compound	space group	method	unit cell volume [Å³]	number of formula units Z
trigonal MoRuNb	P3m1, trigonal	DFT (r2SCAN)	47.06	1
cubic Sn3Ge5	P-43m, cubic	DFT (r2SCAN)	218.1	1